DFT results

| crystal | space group | case | theory | remark | result | expt. |
|---|---|---|---|---|---|---|
| SrCu3Sn2 | C2/m | - | r2SCAN meta-GGA | - | plasma frequency 4.16 eV; rms Fermi velocity 6.15 ×10⁵ m/s; resistivity times mean free path 18.6 ×10⁻¹⁶ Ω m²; lowest plasma frequency 2.54 eV; highest plasma frequency 5.81 eV; resistivity times mean free path along best axis 9.99 ×10⁻¹⁶ Ω m² | - |
| MgSn₂Se₄ | C2/m | - | r²SCAN+rVV10 | - | elastic constant (C44) 29.9 GPa; elastic constant (C55) 32.3 GPa; elastic constant (C66) 29.8 GPa; elastic constant (C15) -10.3 GPa; elastic constant (C25) 4.4 GPa; elastic constant (C35) -2.5 GPa | - |
| powellite (CaMoO₄) | - | at 300 K | r2SCAN meta-GGA | - | cubic forces at classical thermal displacements percent of harmonic 14; four phonon percent of heat carrying phonons scattering 6; tunnelling percent of conductivity 11 | - |
| CdIn₂S₄ | Fd3̄m | - | r²SCAN's bands fitted to HSE06's (with spin-orbit coupling) | - | band gap of the bands used, in HSE06 with spin-orbit coupling 2.29 eV | - |
| La₃Co₂Si₄ | C2/m | - | r2SCAN meta-GGA | - | elastic constant (C46) -2.6 GPa | - |
| NaSc5Te8 | C2/m | - | r²SCAN+rVV10 | - | volume 30.9 Å³/atom | - |
| OsTeSe | P2/m | - | r2SCAN meta-GGA | - | volume 21.1 Å³/atom | - |
| PtIn₆Ga₂O₈ | Fm3̄m | electrons in the conduction band | r²SCAN with spin–orbit coupling | The undoped crystal's own electrons and holes change the coefficient by 10 μV/K or more up to 10¹⁸ per cm³ at 900 K, and the second set's often at heavier doping and lower temperature too. Those values hang on the gap, and on giving electrons and holes the same relaxation time. r2SCAN usually makes a gap too narrow. HSE06 gives these bands a gap of 1.47 eV | Seebeck coefficient at 300 K (doping 1e+18 per cm³) -241 μV/K; Seebeck coefficient at 300 K (doping 1e+19 per cm³) -87 μV/K; Seebeck coefficient at 300 K (doping 1e+20 per cm³) -26 μV/K | - |
| Rb₂Sc₂NpS₆ | C2/m | - | r²SCAN+rVV10 | - | magnetic moment 0.00 μB/atom | - |
| Ho(CH₃ON)₂(HCO₂)₃ | C2 | - | r2SCAN meta-GGA | - | vibrational free energy (50 K) 184 meV/atom; vibrational free energy (100 K) 183 meV/atom; vibrational free energy (200 K) 174 meV/atom; vibrational free energy (298 K) 161 meV/atom; vibrational free energy (600 K) 98 meV/atom; vibrational free energy (1000 K) -26 meV/atom | - |
| Ni3Li | I4/mmm | - | r2SCAN meta-GGA | - | density of states within about 0.2 eV of the Fermi level 0.674 states/eV per atom; spin polarisation near the Fermi level -66.69 %; largest spin moment on one atom 0.574 μB | - |
| Y₂Rh₃PtIn₂ | P3m1 | - | r2SCAN meta-GGA | - | states at Fermi level with spin-orbit coupling 0.53 per eV per atom | - |
| Lu₂IrNi₃ | R3̄m | - | PBEsol+DMFT | - | largest lasting moment of a d shell in the paramagnet 0.101 μB; largest instantaneous moment of a d shell 1.038 μB; mass enhancement of the quasiparticles 1.349 | - |
| LiMg₂ReH₆ | R3̄m | - | r²SCAN with spin–orbit coupling | - | r2SCAN gap with the coupling 2.45 eV | - |
| La₂FeTiAsN₃ | P4/nmm | - | r2SCAN meta-GGA | - | volume 16.0 Å³/atom | - |
| Ca₃BeN₂O | P4/mmm | - | r2SCAN meta-GGA | - | formation energy -1.73 eV/atom | - |
| Au₇In₂Ga₂ | C2/m | - | r2SCAN meta-GGA | - | calculated band gap 0.00 eV | - |
| TiNiAuAl | F4̄3m | - | r2SCAN meta-GGA | - | states at Fermi level with spin-orbit coupling 0.60 per eV per atom | - |
| NiAg₂Si | I4̄m2 | - | PET-OMat-S (machine-learned potential) | - | volume 14.8 Å³/atom | - |
| Au2BiTe | R-3m | - | r²SCAN+rVV10 | - | shear modulus 18.5 GPa; Young's modulus 51.9 GPa; Poisson ratio 0.40; density 12.4 g/cm³; hydrostatic bulk modulus 89.2 GPa; universal anisotropy index 13 | - |
| herzenbergite (SnS) | - | - | PBEsol on HSE06 bands with spin–orbit coupling | - | electron mobility at 300 K (mean over directions) 207.7 cm²/(V s); electron mobility at 300 K (in the strained plane, on average) 236.7 cm²/(V s); electron mobility at 300 K (normal to the strained plane) 149.5 cm²/(V s); hole mobility at 300 K (mean over directions) 35.55 cm²/(V s); hole mobility at 300 K (in the strained plane, on average) 50.01 cm²/(V s); hole mobility at 300 K (normal to the strained plane) 6.623 cm²/(V s) | electron mobility 13 cm²/(V s) (orthorhombic), hole mobility 90 cm²/(V s) (single crystal, 1e+18 carriers per cm³, 300 K, p-type) |
| amorphous C61B19H12N8 at 2.647 g/cm³ | - | - | r²SCAN+rVV10 | a learned potential made the glass; the glass is under strong stress | pressure 13.0 GPa | - |
| BaLa₂F₈ | C2/m | - | r2SCAN meta-GGA | - | hole mass (at 3° from the normal to the bc plane) 4.1 m_e; hole mass (along b) 7.2 m_e; hole mass (at 3° from c) 14 m_e | - |
| Sc₄TeSe₃ | Pmmm | - | r2SCAN meta-GGA | - | wavelength (dip in reflectance) 480 nm; reflectance (dip in reflectance) 9 % | - |